[LDA] orthorhombic NbRu₄Al₃ in Pmmm, no. 47: density of states N(E) averaged over approximately E_F ± 0.2 eV = 0.579 states/eV per atom
[r²SCAN+rVV10] chalcopyrite In₀.₅Ga₀.₅As: direction-averaged coefficient of linear thermal expansion (CLTE) at 300 K = 5.8 ppm/°C, mean coefficient of linear thermal expansion from 300 to 1000 K = 6.3 ppm/°C, direction-averaged linear thermal expansivity at 300 K from a full quasi-harmonic calculation = 6.0 ppm/°C, thermodynamic Gruneisen parameter (300 K) = 0.75, thermal pressure slope α_V·K_T at 300 K = 1.2 MPa/K, relative volume increase due to zero-point motion = 0.33 % of volume
[r2SCAN] monoclinic ReMnGe₂ in P2₁/c, no. 14: magnetization M = 0.00 μ_B/atom
[r²SCAN with HSE06 band edges] monoclinic AuInS in P2₁/c, no. 14, In_{Au} center, Δμ at the growth limit of lowest defect ΔH_f: ΔE_f(q = +2) with the Fermi energy at the VBM = -0.30 eV, ΔE_f(q = +1) with the Fermi energy at the VBM = 0.62 eV, ΔE_f(q = 0) with the Fermi energy at the VBM = 1.61 eV, ΔE_f(q = -1) with the Fermi energy at the VBM = 3.15 eV, ΔE_f(q = -2) with the Fermi energy at the VBM = 4.81 eV
[PET-OMat-S (machine-learned potential)] rhombohedral NiCr₂TiSe₆ in R3, no. 146: bulk modulus B_0 = 72 GPa
[r²SCAN+rVV10] triclinic ZnIn₂Te₃Se in P1, no. 1, (0 0 1)-oriented surface, outermost layer a half-occupied layer of In, subsurface 2 Te and, on the other side, outermost layer a half-occupied layer of In, subsurface Te: averaged surface energy E_surf = 0.61 J/m^2, energy of occupied surface states above the valence band maximum = 0.12 eV, mean surface stress (f_xx + f_yy)/2 (tension positive) = 0.8 N/m
[r²SCAN+rVV10] Ag2HgGeTe3S in Cm, (110) surface, ending in half a plane of Te over Hg, from the bulk band edges: valence band maximum below the vacuum level = 5.08 eV
[r2SCAN] monoclinic SnGe₅S₂Te₄ in Cm, no. 8, -1% uniaxial deformation along [100]: strain energy = 0.352 meV atom⁻¹, uniaxial stress σ (positive in tension) = -0.411 GPa
[r2SCAN] orthorhombic La₂AlGe₃ in Pmm2, no. 25: ε′(633 nm) = -8.8, imaginary permittivity ε″ at 633 nm = 15
[r2SCAN] SrLaRh2O6 in Imm2: on-site magnetic moment m_Rh = 0.28 μ_B
[r2SCAN] monoclinic Zr₂Mn₃Ni₄ in C2/m, no. 12: average Bader charge of Zr = 1.54 e, average Bader charge of Mn = -0.04 e, average Bader charge of Ni = -0.74 e
[r2SCAN] tetragonal Co₂AuAl₃ in P4/mmm, no. 123: C_abs/V of a small sphere in water (400–700 nm) = 16 μm²/μm³, C_abs/V of a small sphere in water (700–1350 nm) = 9.1 μm²/μm³
[r²SCAN+rVV10] K2CuCl3 in Pnma: isochoric specific heat capacity (298 K) = 0.580 kJ/(kg K)
[r2SCAN] trigonal Ga₂Al₂NSb₃ in P3m1, no. 156, cell parameters taken from Ga₂Al₂NAs₃: density of states N(E) averaged over approximately E_F ± 0.2 eV = 0.116 states/eV per atom
[PET-OMAD-S (machine-learned potential)] trigonal ordered Hf₁.₅Zr₀.₅BiP in P3m1, no. 156: bulk modulus B_0 = 116 GPa
[r2SCAN] tetragonal WRu₂Pt in P4/mmm, no. 123: DOS at E_F with SOC = 0.42 per eV per atom, E_coh (SOC) = 6.41 eV per atom
[r²SCAN+rVV10] GdInTeSe in R3m: electron mass m* in the basal (ab) plane = 0.84 m_e, electron effective mass along c = 3.2 m_e
[r2SCAN] monoclinic Cu₂AuGe₄ in C2/m, no. 12: NN Cu–Ge separation = 2.47 angstrom, NN Cu–Au separation = 2.61 angstrom
[r2SCAN] monoclinic Hf₄Rh₅Ir in C2/m, no. 12: elastic constant C11 = 309 GPa, elastic constant C12 = 161 GPa, elastic constant C13 = 146 GPa, elastic constant C22 = 301 GPa, elastic constant C23 = 183 GPa, elastic constant C33 = 324 GPa
[HSE06 with spin–orbit coupling] InPSb (81.25% Sb)/InSb heterojunction, strained to InP₀.₂₅Sb₀.₇₅ (110): conduction band offset (second layer relative to the first layer) = 0.238 eV, calculated bandgap of the first layer = 0.141 eV
[HSE06 with spin–orbit coupling] monoclinic AsTeSe₃ in P2₁/m, no. 11, electrons in the conduction band: S (300 K, doping 1e+18 cm⁻³) = 2 μV K⁻¹, S (300 K, doping 1e+19 cm⁻³) = 2 μV K⁻¹, S (300 K, doping 1e+20 cm⁻³) = 3 μV K⁻¹, S (300 K, doping 1e+21 cm⁻³) = 5 μV K⁻¹
[HSE06] Pb3CdSe4 in C2/m, -2.25% biaxial strain in the (010) plane, other dimensions held: calculated smallest valence-to-conduction band gap at the same k-point = 1.262 eV
[r2SCAN] tetragonal LaCuSi₃ in I4mm, no. 107: worst-axis resistivity scaling figure of merit ρ_0 × λ = 26.0 ×10⁻¹⁶ Ω m²
[r²SCAN+rVV10] orthorhombic Ag₃TaTe₂Se₂ in Cmm2, no. 35, at a temperature of 300 K: 100 × F_cubic/F_harmonic at classical thermal displacements = 21, 100 × τ_4ph⁻¹/τ_total⁻¹ for heat-carrying modes = 34, 100 × κ_C/(κ_P + κ_C) = 3